Task: estimate the DFT-r2SCAN result for triclinic Mg7Ga2Al2 intermetallic (space group P-1, No. 2).
Answer: field gradient Vzz (Ga) 2.88 ×10²¹ V/m², field gradient's asymmetry (Ga) 0.12, quadrupole coupling size (Ga) 11.9 MHz, highest NQR line (Ga) 5.96 MHz, field gradient Vzz (Al) 1.41 ×10²¹ V/m² and field gradient's asymmetry (Al) 0.46

Q: What does DFT-r2SCAN give for monoclinic barium molybdenum tin arsenide Ba2MoSnAs4 (space group P2_1/c, No. 14)?
A: The volume is 29.6 Å³/atom.

Q: What does r²SCAN+rVV10 give for trigonal indium gallium phosphide InGa3P4 (space group P3m1, No. 156)?
A: The mean electron mass is 0.19 m_e.

Task: estimate the DFT-r2SCAN result for Sc4O3N (space group R-3m).
Answer: shear modulus 131 GPa and Young's modulus 320 GPa